Formula  Symmetry  Theory  Remark  Result
NiPt$_{2}$  #225  DFT-PBEsol  another spin order may be lower  total magnetic moment per formula unit 1.68 μB
LiSbTeO$_{6}$  #146  DFT (r2SCAN)  -  magnetic moment 0.00 μB/formula unit
La4Pb2Bi  I-42d  r2SCAN+rVV10  the magnetic order is undecided  net magnetic moment 0.83 μB per formula unit
Li$_{2}$MnCo$_{3}$O$_{8}$  #160  DFT-PBE  doubtful; another spin order may be lower  net moment 2.00 μB per formula unit
AlGeO$_{2}$  #166  DFT (r2SCAN)  -  total spin moment per formula unit 0.00 μB
W$_{2}$B$_{2}$C  #194  DFT (r2SCAN)  -  net magnetic moment per formula unit 0.00 μB
MgZn4InAlO8  Pm  DFT (r2SCAN)  -  magnetic moment 0.00 μB/formula unit
Na$_{2}$Pd$_{3}$O$_{4}$  #71  DFT (r2SCAN)  -  net moment per formula unit 0.00 μB
tetragonal UPd2Ge2  I4/mmm, no. 139  DFT-PBEsol  not the ground state  net moment per formula unit 2.18 μB
MoAl$_{3}$B$_{8}$  #166  DFT (r2SCAN)  -  net moment 0.00 μB/formula unit
Ti$_{6}$PdAu  #200  DFT (r2SCAN)  -  magnetic moment per formula unit 0.00 μB
Mn$_{7}$Sn(PO$_{4}$)$_{12}$  #1  r2SCAN+U  -  total spin moment 11.00 μB per formula unit
Na$_{2}$Ti$_{2}$Si$_{2}$O$_{9}$  #60  r2SCAN+U  -  net moment 0.00 μB per formula unit
Pb$_{2}$PoTe  #166  r2SCAN+rVV10  -  total spin moment per formula unit 0.00 μB
NaVCl3  P312  r2SCAN+U  -  magnetic moment 0.00 μB per formula unit
selenium oxydifluoride  #29  r2SCAN+rVV10  -  net magnetic moment 0.00 μB/formula unit
Mg$_{2}$Ni$_{5}$B$_{2}$Ge  #127  DFT-PBE  -  net magnetic moment 0.00 μB per formula unit
SrCr$_{3}$O$_{4}$  #223  DFT (r2SCAN)  -  magnetic moment per formula unit 0.00 μB
Cd$_{4}$FeGaO$_{7}$  #194  PBE+U  another spin order may be lower  net moment 4.99 μB per formula unit
KAcNb$_{2}$O$_{7}$  #36  DFT (r2SCAN)  -  magnetic moment 0.00 μB per formula unit
WMo$_{2}$GaSi$_{5}$  #1  DFT (r2SCAN)  -  magnetic moment per formula unit 0.00 μB
MnCoPt$_{3}$Ni$_{3}$  #115  WC  another spin order may be lower  total magnetic moment per formula unit 8.99 μB
Sc$_{6}$Pd$_{7}$Al$_{16}$  #160  DFT (r2SCAN)  -  net magnetic moment per formula unit 0.00 μB
Sc$_{2}$TiO$_{5}$  #8  DFT (r2SCAN)  -  magnetic moment 0.00 μB per formula unit
CrCl2  Pnnm  rev-vdW-DF2  in its own antiferromagnetic order  magnetic moment per formula unit 0.00 μB
Au$_{2}$TaF$_{3}$  #6  DFT (r2SCAN)  -  total magnetic moment 0.03 μB/formula unit
Pd2CoNiO4  P2/m  DFT-PBEsol  another spin order may be lower  magnetic moment per formula unit 0.89 μB
CoZr$_{2}$PTe$_{2}$  #166  DFT (r2SCAN)  -  net moment per formula unit 0.00 μB
TaCo$_{2}$Al  #225  DFT-PBEsol  -  magnetic moment per formula unit 2.0 μB
HfVTiO$_{6}$  #156  PBEsol+U  another spin order may be lower  net magnetic moment 1.00 μB/formula unit
BaInAlSi  #31  DFT (r2SCAN)  -  total spin moment per formula unit 0.00 μB
Zn2Gd  Fd-3m  DFT (r2SCAN)  -  magnetic moment 0.00 μB per formula unit